Computed values

diplatinum silicide (Pt₂Si) in Immm, No. 71 | rVV10 | unit cell volume 91.36 Å³ | number of formula units Z 2 | volume per atom 15.23 Å³